When GdCu₄In (F4̄3m) is calculated with r2SCAN, the unit cell volume is 374.2 Å³ and the number of atoms in the cell is 24.

We ran Stillinger-Weber (force field) on Cd₃HgSe₄ (Cm) and found that its unit cell volume is 444.7 Å³, its number of atoms in the cell is 16 and its volume per atom is 27.80 Å³.

We ran PET-OMAD-S (machine-learned potential) on delafossite CuGaO2 (R-3m) and found that its unit cell volume (hexagonal axes, Z = 3) is 130.9 Å³ and its volume per atom is 10.91 Å³.

When Sr₂Ge₄Te₅S (C2/m) is calculated with MACE-MPA-0 (machine-learned potential), the unit cell volume (24 atoms) is 708.7 Å³.

We ran r2SCAN on La₂Rh₃Ag (R3̄m) and found that its unit cell volume (hexagonal axes, 18 atoms) is 350.0 Å³ and its volume per atom is 19.45 Å³.

We ran HSE06 on Au₃SnBi₂ (I4/mmm) and found that its unit cell volume (Z = 2) is 297.9 Å³.

When Ag₂Zn₂InGa (Pm) is calculated with HSE03, the unit cell volume (6 atoms) is 109.6 Å³.

When VMo7S16 (P-6m2) is calculated with r²SCAN+rVV10, the unit cell volume is 428.9 Å³ and the number of atoms in the cell is 24.

We ran r²SCAN+rVV10 on InSbTe2 (R-3m) and found that its unit cell volume (hexagonal axes) is 376.0 Å³, its number of atoms in the cell is 12 and its volume per atom is 31.33 Å³.

When MoRhPt (I4mm) is calculated with r2SCAN, the unit cell volume is 88.46 Å³ and the number of formula units Z is 2.

When greenockite (cadmium sulfide) is calculated with LDA, the unit cell volume (Z = 2) is 96.87 Å³ and the volume per atom is 24.22 Å³.

When Ra5SrSe6 (C2/m) is calculated with r²SCAN+rVV10, the unit cell volume (Z = 2) is 909.1 Å³.